Computed values

Q: What does AMSET without the carriers' screening of phonons (r2SCAN's bands fitted to HSE06's, with spin-orbit coupling) give for K3WN3 (space group Cmcm, no. 63) (temperature: 600, bands: hse06, carriers: holes, doping: 19)?
A: The AMSET-predicted Seebeck coefficient α at nh = 10¹⁹ cm⁻³ and T = 600 K is 599 μV K⁻¹, the maximum p-type power factor at 600 K from AMSET is 1.3 μW/(cm K²), the p-type PF_max (AMSET, best axis, 600 K) is 2.8 μW/(cm K²), the best-to-worst-axis S²σ ratio at 600 K from AMSET, at the hole concentration that maximises the best-axis S²σ is 11.3 and the p-type zT_max at 600 K for an assumed κ_lat is 0.08.

Task: estimate the AMSET without the carriers' screening of phonons (r2SCAN's bands fitted to HSE06's, with spin-orbit coupling) result for MgTe9 (space group C2) (temperature: 600, bands: hse06, carriers: holes, doping: 19).
Answer: AMSET-predicted Seebeck coefficient α at nh = 10¹⁹ cm⁻³ and T = 600 K 292 μV K⁻¹, maximum p-type power factor at 600 K from AMSET 5.6 μW/(cm K²), p-type PF_max (AMSET, best axis, 600 K) 7.7 μW/(cm K²), best-to-worst-axis S²σ ratio at 600 K from AMSET, at the hole concentration that maximises the best-axis S²σ 4.8 and p-type zT_max at 600 K for an assumed κ_lat 0.30